Simulation summary

1. AuAsTe (P2$_{1}$/c, #14): GGA-PBEsol unit-cell volume 307.7 Å³, number of atoms in the cell 12, volume per atom 25.64 Å³
2. Sn$_{6}$BeHg$_{5}$Cu$_{12}$Se$_{18}$S$_{6}$ (P1, #1): r2SCANh unit-cell volume (48 atoms) 1114 Å³, volume per atom 23.20 Å³
3. Ca$_{3}$NBi (P6$_{3}$/mmc, #194): GGA-PBEsol unit-cell volume 242.1 Å³, number of atoms in the cell 10
4. TaTlS$_{3}$ (Pnma, #62): HSEsol unit-cell volume (20 atoms) 454.0 Å³